compound	symmetry	system	functional	remark	result	lab value
NiMn2VO6	P1	-	r²SCAN+rVV10	-	largest atomic moment 3.26 μB; magnetisation 0.84 T; size of the spin polarisation at Fermi level 100 %; lead of parallel spins over the best other order -48 meV per magnetic atom	-
calcite lutetium borate	-	-	r²SCAN+U	-	density 6.89 g/cm³; energy above competing phases 13 meV/atom	LuBO3 (phase not stated): density 6.9 g/cm³
BaGe₅	#191	wavelength: 800, thickness: 10	PBEsol, for the best-conducting or the mean polarisation	-	energy of the lowest plasmon for the best-conducting or the mean polarisation 12.66 eV	-
VAlB	#63	-	LDA	-	volume 10.5 Å³/atom	-
ordered LuAl₀.₅Ga₀.₅O₃	#8	-	MACE-MPA-0 (machine-learned potential)	doubtful: the cell and its end members may not have kept one structure	energy of mixing from AlGa3O6 and Lu3AlO6 in the Cm structure 8.744 meV/atom	-
HfZrSb	#139	-	r2SCAN	-	density 9.73 g/cm³; cohesive energy 5.45 eV/atom; states at Fermi level 0.574 per eV per atom	-
TiCu₂Zn	#225	-	r²SCAN+rVV10	-	density 7.73 g/cm³; energy above competing phases -25 meV/atom; cohesive energy 3.91 eV/atom; states at Fermi level 0.38 per eV per atom	-
Mg₂Ir₅BeB₂	#127	-	a learned potential, quasi-harmonic to first order, on a structure that the potential relaxed and DFT didn't	-	mean linear thermal expansion at 300 K by a learned potential 7.8 10⁻⁶/K; mean linear thermal expansion from 300 to 1000 K by a learned potential 8.7 10⁻⁶/K; mean Grüneisen parameter at 300 K by a learned potential 1.89; thermal pressure coefficient at 300 K by a learned potential 5.48 MPa/K; thermal expansion along a at 300 K by a learned potential 7.9 10⁻⁶/K; thermal expansion along b at 300 K by a learned potential 7.9 10⁻⁶/K	-